formula; symmetry; theory; result
Cs2OsO2Cl4; I4/mmm; r2SCAN+rVV10; "conventional cell volume 493.4 Å³; number of formula units Z 2"
MoW2O9; No. 65; PET-MAD-S 1.6 (machine-learned potential); "volume of the conventional unit cell (Z = 2) 357.5 Å³; volume per atom 14.90 Å³"
Rh2YGe2; No. 139; DFT (PBEsol); "conventional cell volume 170.8 Å³; number of atoms in the cell 10"
Cr; P63/mmc; MACE-MPA-0 (machine-learned potential); cell volume V (4 atoms) 48.58 Å³